Simulation summary

According to r²SCAN, hcp cobalt [P6_3/mmc] has a unit cell volume (2 atoms) of 21.22 Å³ and a volume per atom of 10.61 Å³.